Simulation summary

r2SCAN with HSE06's shift predicts that a-P₁₄Se₈₆ (remark: a learned potential made the glass) has a refractive index at a wavelength of 1550 nm of 2.770.
r2SCAN with HSE06's shift gives a-Ge₇Sb₅₃Te₁₃Se₂₇ (remark: a learned potential made the glass) a refractive index at a wavelength of 1550 nm of 4.995.
r2SCAN with HSE06's shift predicts that a-Ge₉As₄₁Sb₁₁Te₃₉ (remark: a learned potential made the glass) has a refractive index at a wavelength of 1550 nm of 4.573.
r2SCAN with HSE06's shift predicts that a-Ge₂₇Se₅₇S₁₆ (remark: a learned potential made the glass) has a refractive index at a wavelength of 1550 nm of 2.326.
r2SCAN with HSE06's shift predicts that a-Ge₃₈Sb₆Te₂₉Se₂₇ (remark: a learned potential made the glass) has a refractive index at a wavelength of 1550 nm of 4.012.
r2SCAN with HSE06's shift predicts that a-Sb₄₁Te₃₀S₂₉ (remark: a learned potential made the glass) has a refractive index at a wavelength of 1550 nm of 3.942.
r2SCAN with HSE06's shift gives a-Si₇Sb₁₈Te₇₀Se₅ (remark: a learned potential made the glass) a refractive index at a wavelength of 1550 nm of 4.588.
r2SCAN with HSE06's shift gives a-In₁₂Ge₇Te₈₁ (remark: a learned potential made the glass) a refractive index at a wavelength of 1550 nm of 4.470.
r2SCAN with HSE06's shift gives amorphous Ge49Te51 (remark: a learned potential made the glass) a refractive index at a wavelength of 1550 nm of 4.730.
r2SCAN with HSE06's shift gives a-Si₂₁Se₂₁S₅₈ (remark: a learned potential made the glass) a refractive index at a wavelength of 1550 nm of 1.973.